Rb2PtTe2 in Immm | optB86b-vdW | theoretical minimum direct band gap: 1.339 eV